Simulation summary

r2SCAN+rVV10 with HSE06 band edges gives ZnSe(111)A deposited on rhombohedral InSe(0001) a VBM of ZnSe relative to InSe of 0.649 eV and a CBM of ZnSe relative to InSe of 1.87 eV. r2SCAN shifted to the HSE06 gap predicts that NaBaPaO4 (Imma) has a RI at 589 nm (along a) of 1.77, a RI at 589 nm (along b) of 1.88 and a refractive index for 589 nm light polarised parallel to the c-axis of 1.92. r2SCAN+SOC predicts that an arsenic-for-germanium substitution in SrMg₆Ge₂ (P4/mmm) (1 out of 8) has a density of states N(E) averaged over approximately E_F ± 0.4 eV of 0.310 states/eV per atom. SevenNet-0 (machine-learned potential) predicts that Au₃Cu₂ (Immm) (remark: doubtful: it relaxed to a cell whose proportions differ from the given one's by over 8%) has a lowest q = 0 optical phonon frequency ν_opt (minus sign if imaginary) of 46.34 1/cm. r2SCAN meta-GGA gives Mn₂GaGe (I4mm) an orbital-resolved DOS at E_F for Mn 3d (eV⁻¹ per Mn atom) of 0.41, an orbital-resolved DOS at E_F for Ga 4s (eV⁻¹ per Ga atom) of 0.022, an orbital-resolved DOS at E_F for Ga 4p (eV⁻¹ per Ga atom) of 0.18, an orbital-resolved DOS at E_F for Ge 4s (eV⁻¹ per Ge atom) of 0.031 and an orbital-resolved DOS at E_F for Ge 4p (eV⁻¹ per Ge atom) of 0.13. r2SCAN + spin-orbit coupling gives LiCrS₂ (P-3m1) a magnetic anisotropy energy density of 0.076 MJ/m³ and a magnetic anisotropy energy (MAE) of 0.030 meV per magnetic atom. GGA-PBEsol predicts that LuZr₃N₄ (Cmmm) has a bulk elastic modulus of 250 GPa. HSE06 + spin-orbit coupling predicts that electrons in AgCNH₂S₂ (I-42d) has a thermoelectric power (TEP) at 900 K with doping of 1e+18 per cubic centimetre of -650 μV K⁻¹, a thermoelectric power (TEP) at 900 K with doping of 1e+19 per cubic centimetre of -452 μV K⁻¹, a thermoelectric power (TEP) at 900 K with doping of 1e+20 per cubic centimetre of -257 μV K⁻¹ and a thermoelectric power (TEP) at 900 K with doping of 1e+21 per cubic centimetre of -80 μV K⁻¹.